DFT results

| Crystal | Symmetry | Theory | Result |
|---|---|---|---|
| ZnCd3O2S2 | C2 | MACE-MPA-0+D3(BJ) (machine-learned potential) | unit-cell volume 302.0 Å³; number of formula units Z 2; volume per atom 18.87 Å³ |
| Fe2Sb2SeS | #2 | MACE-MPA-0 (machine-learned potential) | unit-cell volume 208.3 Å³; number of atoms in the cell 12; volume per atom 17.36 Å³ |
| Au4PdSn3 | #25 | PET-MAD-S 1.6 (machine-learned potential) | unit-cell volume (8 atoms) 174.2 Å³ |
| CoMnF6 | R-3 | r²SCAN | unit-cell volume (hexagonal axes) 275.8 Å³; number of formula units Z 3 |
| LaIn2SbTe6 | #6 | r²SCAN+rVV10 | unit-cell volume 366.8 Å³; number of atoms in the cell 10 |
| CaAuP | #62 | r²SCAN | unit-cell volume (12 atoms) 275.2 Å³ |
| HfTiSnS6 | #146 | vdW-DF3-opt1 | unit-cell volume (hexagonal axes, 27 atoms) 573.8 Å³; volume per atom 21.25 Å³ |
| Nb6C2N | P312 | PET-MAD-S 1.6 (machine-learned potential) | unit-cell volume (9 atoms) 125.6 Å³ |
| Sr2InAuN2 | #99 | r²SCAN | unit-cell volume (Z = 1) 116.3 Å³; volume per atom 19.39 Å³ |
| C6H12O6Re2S2 | P-1 | rVV10 | unit-cell volume (28 atoms) 306.6 Å³; volume per atom 10.95 Å³ |
| Y3RuAu2 | #123 | r²SCAN | unit-cell volume (Z = 1) 131.1 Å³ |
| SrW5B18 | #156 | r²SCAN | unit-cell volume 239.8 Å³; number of atoms in the cell 24 |
| Zn6Te5S | I222 | MACE-MPA-0 (machine-learned potential) | unit-cell volume 602.7 Å³; number of formula units Z 2; volume per atom 25.11 Å³ |
| Mg2CoNi3 | #166 | r²SCAN | unit-cell volume (hexagonal axes, Z = 3) 234.5 Å³; volume per atom 13.03 Å³ |
| LaInN2 | #123 | GGA-PBEsol | unit-cell volume (4 atoms) 62.86 Å³ |
| MoPt2-type WPt2 | - | GGA-PBEsol | unit-cell volume 89.79 Å³; number of atoms in the cell 6 |